Computed values

Within hybrid DFT (HSE06), Rb3Y3NpO8 in R-3m is found to have a calculated Eg (direct) of 3.24 eV.

The (1 0 0) facet of V-Os compound VOs in Pm-3m, #221 (V termination above Os) was studied in DFT (r2SCAN), where its workfunction equals 3.58 eV.

Within r2SCAN + SOC, C10H11NOS in P-1 is found to have a spin-splitting energy ΔE (VB) of 0.00 meV, a valence-band spin-splitting coefficient α of 0.00 eV Å, a conduction-electron spin splitting of 0.00 meV and a SOC-induced spin-splitting parameter α (conduction band) of 0.00 eV Å.

In2TeS4 in C2/m, #12 was studied in rev-vdW-DF2 (remark: without LO-TO splitting), where its highest phonon wavenumber at q = 0 (without LO–TO splitting) equals 332 cm-1.